First-principles data

Within DFT-r2SCAN, tetragonal LaOs2Si2 (I4/mmm, #139) is found to have an interband contribution to ε_2 at 0.5 eV of 35, an interband contribution to ε_2 at 0.75 eV of 33, an interband contribution to ε_2 at 1 eV of 22, an interband contribution to ε_2 at 1.25 eV of 12, an interband contribution to ε_2 at 1.5 eV of 11 and an interband contribution to ε_2 at 2 eV of 8.9.